Within r²SCAN+rVV10, Rb2NaLiTe2 (space group Ibam) is found to have a cell volume of 821.5 Å³ and a number of formula units Z of 4.

Within HSE06 hybrid DFT, strontium azide (space group #70) is found to have a cell volume of 853.4 Å³ and a number of atoms in the cell of 56.

In₃Ga₃AlAs₇ (space group #160) was studied in DFT (PBEsol), where its cell volume (hexagonal axes, 42 atoms) equals 1051 Å³.

Within PBE+U, NiHfNb₂O₈ (space group #3) is found to have a cell volume (12 atoms) of 142.7 Å³.

BaAuO₂ (space group #12) was studied in r²SCAN-L, where its cell volume (Z = 4) equals 290.2 Å³.

Ba₆Sn₃Al₂In (space group #8) was studied in r2SCAN meta-GGA, where its cell volume equals 1079 Å³ and its number of atoms in the cell equals 24.

Within DFT (PBEsol), Pt2Zn4GaSi (space group P-6m2) is found to have a cell volume (8 atoms) of 121.2 Å³.

Within r2SCAN meta-GGA, BaBiF₅ (space group #57) is found to have a cell volume of 500.1 Å³ and a number of atoms in the cell of 28.

Within r2SCAN meta-GGA, wurtzite AlP (space group P63mc) is found to have a cell volume of 82.39 Å³ and a number of atoms in the cell of 4.

Cu₄SnPbTe₆ (space group #8) was studied in DFT-LDA, where its cell volume equals 671.6 Å³ and its number of formula units Z equals 2.

CeCo3Ag2 (space group P6/mmm) was studied in PET-OMat-S (machine-learned potential), where its cell volume (Z = 1) equals 100.9 Å³ and its volume per atom equals 16.81 Å³.

V₆SnSi (space group #200) was studied in r2SCAN meta-GGA, where its cell volume equals 111.3 Å³ and its number of formula units Z equals 1.